Simulation summary

optPBE-vdW predicts that AgMg₂CaSi (#107) has a unit cell volume of 224.7 Å³ and a number of atoms in the cell of 10. EAM (force field) predicts that AgCu3Al2 (Cmmm) (remark: doubtful: it relaxed to a cell whose proportions differ from the given one's by over 8%) has a unit cell volume (12 atoms) of 176.1 Å³.